First-principles data

According to r2SCAN+rVV10, Ga1 Ru1 Sr2 (space group R3m) (biaxially strained by -0.75% in the (0001) plane) has a volume of 32.1 Å³/atom.